Compound  Space group  System  Theory  Remark  Substitutional energy [eV]
ordered Cd0.8Hg0.2O  C2/m, monoclinic  N atom occupying an O lattice site (NO) (next to 6 Cd), on 1 of 15 sublattice sites  HSE06  doubtful: it includes the strain energy of another functional's geometry  5.27
MgY2Al  P4/mmm, tetragonal  Ga atom occupying an Al lattice site (GaAl), on 1 of 8 sublattice sites  PET-OMAD-S (machine-learned potential)  -  -0.38
LN-type ZnSnO3  -  Te atom occupying a Zn lattice site (TeZn), on 1 of 8 sublattice sites  MACE-MPA-0 (machine-learned potential)  -  3.75
TiMo3Se4Te4  P3m1, trigonal  Bi atom occupying a Se lattice site (BiSe) (site 2 of 4), on 1 of 12 sublattice sites  mBEEF  doubtful: it includes the strain energy of another functional's geometry  1.73
Pt5Ni3Ge7Si  Pm, monoclinic  As atom occupying a Ge lattice site (AsGe) (site 7 of 7), on 1 of 21 sublattice sites  r²SCAN  -  0.30
PbSnS2  R3m, rhombohedral  N atom occupying a S lattice site (NS) (6-fold site), on 1 of 14 sublattice sites  r2SCAN+rVV10  -  3.11
BaPd2Sb2  P4/nmm, tetragonal  Bi atom occupying a Sb lattice site (BiSb) (4-fold site), on 1 of 12 sublattice sites  r²SCAN  -  0.33
Y4Ge2N  I4/mmm  Sn substituting for Ge, 1 in 10  LDA  doubtful: it includes the strain energy of another functional's geometry  0.07
D8m Mo5Si3  -  Ge atom occupying a Si lattice site (GeSi) (next to 8 Mo and 2 Si), on 1 of 18 sublattice sites  HSE06  doubtful: it includes the strain energy of another functional's geometry  0.97
Ti2GaC MAX phase  P6_3/mmc, hexagonal  O atom occupying a C lattice site (OC), on 1 of 8 sublattice sites  r2SCAN+D3(BJ)  -  -3.64
ZnAl3  C2/m, monoclinic  Cd atom occupying a Zn lattice site (CdZn), on 1 of 9 sublattice sites  HSE06  -  0.34
ZrS  P4/nmm, tetragonal  Ti atom occupying a Zr lattice site (TiZr), on 1 of 16 sublattice sites  PBEsol  -  0.50
Co2WSi3  P-4m2, tetragonal  Nb atom occupying a W lattice site (NbW), on 1 of 4 sublattice sites  MACE-MPA-0 (machine-learned potential)  -  -0.68
chalcopyrite ZnSnAs2  -  Hf atom occupying a Sn lattice site (HfSn), on 1 of 8 sublattice sites  PBEsol  -  -0.16
CdZn6S7  R3m, rhombohedral  Hg atom occupying a Zn lattice site (HgZn) (site 2 of 6), on 1 of 18 sublattice sites  r2SCAN+D4  -  1.63
kesterite AgCuZnSnSe4  -  Ge atom occupying a Sn lattice site (GeSn), on 1 of 4 sublattice sites  PBEsol  -  0.35
Ga4GeSb2Se  I-42m, tetragonal  Bi atom occupying a Sb lattice site (BiSb), on 1 of 10 sublattice sites  LDA  doubtful: it includes the strain energy of another functional's geometry  0.43
AlB3N4  P-43m, cubic  Ge atom occupying a B lattice site (GeB), on 1 of 12 sublattice sites  PBEsol  -  4.80
MgY4Ga3  P4/mmm  Cd substituting for Mg, 1 in 4  PBEsol  -  -0.55
Ni2Au2In  C2/c, monoclinic  Sn atom occupying an In lattice site (SnIn), on 1 of 6 sublattice sites  r2SCAN+SOC  doubtful: it includes the strain energy of another functional's geometry  0.13
PdAgTl2Cl6  I4/m  In substituting for Tl, 1 in 6  PET-OMat-S (machine-learned potential)  -  0.48
Sc7AlN8  Pmmm  P substituting for N (site 1 of 4), 1 in 16  MACE-MPA-0 (machine-learned potential)  -  2.63
LaCr2Si2C  P4/mmm  Mo substituting for Cr, 1 in 8  SevenNet-l3i5 (machine-learned potential)  -  -0.02
cubic CsMnCl3  -  Fe atom occupying a Mn lattice site (FeMn), on 1 of 8 sublattice sites  PBEsol  doubtful: the run may have ended in a false, metastable or unconverged electronic or spin state  1.36
CaMgP  I4/mmm, tetragonal  In atom occupying a Mg lattice site (InMg), on 1 of 10 sublattice sites  MACE-MPA-0 (machine-learned potential)  -  0.43
VCoGe  F-43m, cubic  As atom occupying a Ge lattice site (As(Ge)), on 1 of 8 sublattice sites  PBEsol  -  0.06
Al6PAs5  C222, orthorhombic  Te atom occupying an As lattice site (TeAs) (site 1 of 3), on 1 of 10 sublattice sites  r²SCAN  -  1.46
Cu2ZnGeTe4  I-4  Co substituting for Zn, 1 in 4  PBEsol  doubtful  1.12
BeAg2SnS4  I-42m  Bi substituting for Sn, 1 in 4  optB88-vdW  doubtful: it includes the strain energy of another functional's geometry  1.06
Mg2La3Ag  P4/mmm, tetragonal  Cu atom occupying an Ag lattice site (CuAg), on 1 of 4 sublattice sites  HSE06  -  0.39
ordered MgS0.25Te0.75  Pmm2, orthorhombic  Cl atom occupying a S lattice site (ClS), on 1 of 4 sublattice sites  r2SCAN+D3(BJ)-ATM  doubtful: it includes the strain energy of another functional's geometry  1.66
Cu3SbSe4  I-42m  Si substituting for Cu (site 2 of 2), 1 in 24  WC  doubtful: it includes the strain energy of another functional's geometry  -0.11